Simulation summary

Compound	Symmetry	Theory	Result
BaPdIn3	Cmcm, no. 63	r2SCAN meta-GGA	interband ε2 (0.5 eV) 68; interband ε2 (0.75 eV) 51; interband ε2 (1 eV) 39; interband ε2 (1.25 eV) 29; interband ε2 (1.5 eV) 21; interband ε2 (2 eV) 13
Sc9Ni5Ge8	Immm	r2SCAN meta-GGA	interband ε2 (3 eV) 12; interband ε2 (5 eV) 10
SrIrAl	P4/nmm, no. 129	r2SCAN meta-GGA	interband ε2 (3 eV) 13; interband ε2 (5 eV) 4.7
Pd3AgBi	P2_1/m, no. 11	r2SCAN meta-GGA	interband ε2 (0.5 eV) 60; interband ε2 (0.75 eV) 45; interband ε2 (1 eV) 38; interband ε2 (1.25 eV) 33; interband ε2 (1.5 eV) 24; interband ε2 (2 eV) 18
LiAgBr3	Cc	r²SCAN+rVV10	interband ε2 (0.5 eV) 18; interband ε2 (0.75 eV) 7.9; interband ε2 (1 eV) 5.5; interband ε2 (1.25 eV) 4.8; interband ε2 (1.5 eV) 4.7; interband ε2 (2 eV) 3.3
HfTiAl	P6_3/mmc, no. 194	r2SCAN meta-GGA	interband ε2 (3 eV) 16; interband ε2 (5 eV) 7.4
Pt2CrAl	P4/mmm, no. 123	r2SCAN meta-GGA	interband ε2 (0.5 eV) 54; interband ε2 (0.75 eV) 47; interband ε2 (1 eV) 42; interband ε2 (1.25 eV) 49; interband ε2 (1.5 eV) 35; interband ε2 (2 eV) 29
MgTiIr2	P4/mmm, no. 123	r2SCAN meta-GGA	interband ε2 (3 eV) 18; interband ε2 (5 eV) 15
Sr2AgSn5	I4mm, no. 107	r2SCAN meta-GGA	interband ε2 (0.5 eV) 55; interband ε2 (0.75 eV) 78; interband ε2 (1 eV) 38; interband ε2 (1.25 eV) 29; interband ε2 (1.5 eV) 23; interband ε2 (2 eV) 20
ZrCoRhGa	F-43m, no. 216	r2SCAN meta-GGA	interband ε2 (0.5 eV) 40; interband ε2 (0.75 eV) 24; interband ε2 (1 eV) 18; interband ε2 (1.25 eV) 17; interband ε2 (1.5 eV) 16; interband ε2 (2 eV) 15
Ti6Ir7Al16	Fm-3m	r2SCAN meta-GGA	interband ε2 (0.5 eV) 68; interband ε2 (0.75 eV) 30; interband ε2 (1 eV) 25; interband ε2 (1.25 eV) 20; interband ε2 (1.5 eV) 24; interband ε2 (2 eV) 27
Cu3Ag	C2/m, no. 12	r2SCAN meta-GGA	interband ε2 (0.5 eV) 8.6; interband ε2 (0.75 eV) 2.1; interband ε2 (1 eV) 0.86; interband ε2 (1.25 eV) 0.45; interband ε2 (1.5 eV) 0.29; interband ε2 (2 eV) 5.6